DFT results

* Sr3TiMoO7 in I4mm: PBE conventional cell volume 322.2 Å³, number of atoms in the cell 24